Calculated properties

Hf4SbAs (Cmcm)
functional: r2SCAN
unit cell volume: 490.4 Å³
number of formula units Z: 4
volume per atom: 20.43 Å³

IrRh5Hf6 (Immm)
functional: r2SCAN
cell volume (24 atoms): 415.0 Å³
volume per atom: 17.29 Å³